Calculated properties

| Formula | Space group | Case | Functional | Remark | Result |
|---|---|---|---|---|---|
| VIr₇ | P-6m2 | - | DFT (r2SCAN) | - | E_f -0.23 eV/atom |
| V2CoPt8 | C2/m | - | DFT (r2SCAN) | - | NN V–Pt separation 2.65 Å; NN Co–Pt separation 2.70 Å |
| Cu₂AgNi₃O₆ | C2/m | - | PBEsol+DMFT | - | largest screened d-shell local moment in the paramagnetic phase 1.829 Bohr magnetons; largest instantaneous d-electron local moment 1.884 Bohr magnetons |
| Ca₅Ga₂As₆ | Pbam | O incorporated on the As sublattice (O_As), Wyckoff position 4h (0.02, 0.41, 0.5), at the chemical potential limit most favourable to the defect | r2SCAN with HSE06 band edges | further charges may be stable | defect formation energy at the valence band maximum (q = -1) 1.34 eV |